DFT results

crystal & symmetry & method & result \\
\hline
Ba2O5Sc2 & No. 46 & r²SCAN & unit cell volume (36 atoms) 587.2 Å³; volume per atom 16.31 Å³ \\
AuCu2Se4V & No. 111 & TM & unit cell volume (Z = 1) 178.0 Å³; volume per atom 22.25 Å³ \\
MnO5ScTi & No. 2 & r2SCAN+U & unit cell volume (Z = 2) 175.0 Å³ \\
Ag2Ba3O5Te2Y2 & No. 36 & r²SCAN & unit cell volume 1197 Å³; number of formula units Z 4; volume per atom 21.37 Å³ \\
NbNi5 & No. 12 & HSEsol & unit cell volume 133.5 Å³; number of formula units Z 2; volume per atom 11.12 Å³ \\
Sn2SbTaO6 & I4/m & SevenNet-0 (machine-learned potential) & unit cell volume (Z = 2) 293.6 Å³ \\
gallium(III) arsenide & - & PBE+D3 & unit cell volume (Z = 4) 188.1 Å³ \\
GeHf2S8Zr & No. 160 & GGA-PBEsol & unit cell volume (hexagonal axes) 662.5 Å³; number of atoms in the cell 36 \\
Mg2RhH5 & P4/nmm & r²SCAN & unit cell volume 142.6 Å³; number of atoms in the cell 16 \\
plutonium monosulfide & No. 166 & r²SCAN & unit cell volume (hexagonal axes, 6 atoms) 133.1 Å³ \\
HgThSe4 & C2/m & r2SCAN+rVV10 & unit cell volume (Z = 4) 682.3 Å³ \\
Al3Pd4Ti & No. 166 & r²SCAN & unit cell volume (hexagonal axes, 24 atoms) 350.4 Å³ \\
BiInSb2Te6 & No. 160 & DFT-LDA & unit cell volume (hexagonal axes, Z = 3) 939.2 Å³; volume per atom 31.31 Å³ \\
NiSiTi & No. 216 & MACE-MPA-0 (machine-learned potential) & unit cell volume 173.3 Å³; number of atoms in the cell 12; volume per atom 14.44 Å³ \\
AgPd3Sn4Y2 & No. 115 & r²SCAN & unit cell volume (10 atoms) 218.7 Å³ \\
O9V2Zn4 & No. 4 & r2SCAN+U & unit cell volume (60 atoms) 722.4 Å³ \\
corundum-type vanadium trioxide & No. 167 & revTPSS & unit cell volume (hexagonal axes) 294.3 Å³; number of formula units Z 6; volume per atom 9.810 Å³ \\
Cd4F12Mg4O3 & No. 160 & r2SCAN+rVV10 & unit cell volume (hexagonal axes, 69 atoms) 810.1 Å³ \\
Ge3LaRh & No. 107 & PET-OMAD-S (machine-learned potential) & unit cell volume 192.8 Å³; number of atoms in the cell 10 \\
zirconium pentatelluride & No. 63 & r2SCAN+D4 & unit cell volume 825.1 Å³; number of formula units Z 4 \\
CoCu3Hf3Si2 & No. 189 & r2SCAN+rVV10 & unit cell volume (Z = 1) 132.6 Å³ \\
GeO4Si & No. 119 & PET-MAD-S 1.6+D3(BJ) (machine-learned potential) & unit cell volume 112.3 Å³; number of formula units Z 2; volume per atom 9.354 Å³ \\
Co2FeCl6 & Pnnm & r2SCAN+U+rVV10 & unit cell volume 362.9 Å³; number of formula units Z 2 \\
AsPPbSn & No. 160 & rev-vdW-DF2 & unit cell volume (hexagonal axes, 12 atoms) 388.0 Å³ \\